Calculated properties

Crystal	Symmetry	Functional	Unit cell volume [Å³]	Number of formula units Z
Ti2SiGe	C2/m	PBEsol	119.1	2